Simulation summary

Calculations on FeTiTe (F-43m) (at 300 K) with r2SCAN yield a cubic anharmonic force as a percentage of the harmonic force at classical thermal displacements of 13, a percent 4-phonon contribution to τ⁻¹ of heat-carrying phonons of 3 and a percentage of lattice thermal conductivity from wave-like tunnelling of 0.00.